Simulation summary

- dysprosium sesquisulfide (#167): r²SCAN+rVV10 cell volume (hexagonal axes) 749.4 Å³, number of atoms in the cell 30, volume per atom 24.98 Å³
- Ag2CdSe2SiTe2 (#6): HSE cell volume 458.7 Å³, number of formula units Z 2
- Cl2SeZn2 (#12): r²SCAN+D3(BJ) cell volume (10 atoms) 201.9 Å³, volume per atom 20.19 Å³
- NiRu (#166): DFT-LDA cell volume (hexagonal axes, Z = 3) 70.71 Å³
- CuSiAsSe (R3m): SevenNet-l3i5 (machine-learned potential) cell volume (hexagonal axes) 257.8 Å³, number of atoms in the cell 12
- Au2Ba (#191): PET-OMAD-S (machine-learned potential) cell volume 81.69 Å³, number of atoms in the cell 3
- AgPdTi2 (#225): r²SCAN-L cell volume 270.1 Å³, number of atoms in the cell 16
- Ba2Pt4AsP (F222): r²SCAN+D3(BJ) cell volume 851.1 Å³, number of formula units Z 4, volume per atom 26.60 Å³
- Mo3Nb5 (#123): SevenNet-0 (machine-learned potential) cell volume 139.0 Å³, number of formula units Z 1, volume per atom 17.38 Å³
- As4In6PSb (#6): r²SCAN cell volume (12 atoms) 349.2 Å³, volume per atom 29.10 Å³
- Al2O13Zr5 (#10): r²SCANh cell volume (Z = 1) 353.6 Å³
- AuNbRu (#63): MACE-MPA-0 (machine-learned potential) cell volume 199.7 Å³, number of formula units Z 4, volume per atom 16.64 Å³
- GePbSe2 (#31): DFT-LDA cell volume 198.1 Å³, number of formula units Z 2, volume per atom 24.77 Å³
- AcO8RbS2 (#2): r²SCAN cell volume 351.6 Å³, number of atoms in the cell 24, volume per atom 14.65 Å³
- NPt3 (#182): PET-OMat-S (machine-learned potential) cell volume 111.8 Å³, number of atoms in the cell 8
- Hf5Pt3 (#115): GGA-PBEsol cell volume 145.5 Å³, number of atoms in the cell 8
- Cd6SSe3Te2 (#156): GGA-PBEsol cell volume 280.1 Å³, number of formula units Z 1
- Ba2AgAu2 (Immm): r²SCAN cell volume 298.7 Å³, number of formula units Z 2, volume per atom 29.87 Å³
- Li2CdMn3O8 (R-3m): GGA-PBE cell volume (hexagonal axes) 481.8 Å³, number of atoms in the cell 42
- nickel: GGA-PBEsol cell volume 41.46 Å³, number of atoms in the cell 4
- manganese monoselenide (#166): PBEsol+U cell volume (hexagonal axes) 120.1 Å³, number of formula units Z 3
- NiGeS (Pmn21): r²SCAN cell volume (Z = 2) 90.78 Å³
- antiperovskite Co3CuN: HSE cell volume (Z = 1) 52.96 Å³
- C4CoLiSc2 (#71): GGA-PBEsol cell volume (16 atoms) 165.1 Å³
- AlCo3Ti2 (#123): MACE-MPA-0 (machine-learned potential) cell volume (Z = 1) 76.39 Å³
- Hf2N2Se (P63/mmc): r²SCAN cell volume (10 atoms) 149.3 Å³
- double perovskite Ba2EuO6Sb: r²SCAN cell volume 617.2 Å³, number of atoms in the cell 40
- N3WY (#67): r²SCAN cell volume 410.8 Å³, number of formula units Z 4, volume per atom 20.54 Å³
- HfS4Sn (#10): r²SCAN+D3(BJ) cell volume (Z = 1) 137.3 Å³
- HgAl4P4Te (R3m): r²SCAN cell volume (hexagonal axes, 30 atoms) 684.2 Å³
- Ag3Zr2 (#129): HSE12s cell volume (10 atoms) 195.0 Å³, volume per atom 19.50 Å³
- PtNiCuAl3 (P4mm): r²SCAN cell volume (6 atoms) 78.23 Å³